| Formula | Symmetry | System | Method | Remark | Magnetic moment per atom [μB/atom] |
|---|---|---|---|---|---|
| orthorhombic Be₃GeSiON₄ | Imm2 | - | HSE06 | - | 0.00 |
| rhombohedral InFeB₂O₆ | R3̄ | +2% uniaxial strain along [11-20] | r2SCAN+rVV10 | not the ground state | 0.50 |
| BaMn2P2 | I4/mmm | - | r2SCAN | - | 0.00 |
| orthorhombic AlCrS₃ | Pnma | - | r2SCAN | - | 0.00 |